* Na3Eu3Sb2Bi (P-62m): revM06 volume of the unit cell (Z = 1) 277.8 Å³, volume per atom 30.87 Å³
* tetragonal NiCo₂Si₂ (P4/mbm): r2SCAN meta-GGA volume of the unit cell 107.8 Å³, number of atoms in the cell 10, volume per atom 10.78 Å³
* orthorhombic YLaO₃ (Pnma): r2SCAN meta-GGA volume of the unit cell (20 atoms) 305.5 Å³, volume per atom 15.28 Å³
* cubic ZrY₃O (Pm-3m): SevenNet-l3i5 (machine-learned potential) volume of the unit cell (5 atoms) 111.0 Å³
* L10 FeNi: SevenNet-l3i5 (machine-learned potential) volume of the unit cell (2 atoms) 22.52 Å³
* L12 InZr₃: r2SCAN+rVV10 volume of the unit cell 88.24 Å³, number of atoms in the cell 4
* PtAu6Zn (I4/mmm): r2SCAN meta-GGA volume of the unit cell 269.1 Å³, number of atoms in the cell 16, volume per atom 16.82 Å³
* ZrPtSTe3 (Pm): r2SCAN+D3(BJ) volume of the unit cell 153.8 Å³, number of formula units Z 1, volume per atom 25.63 Å³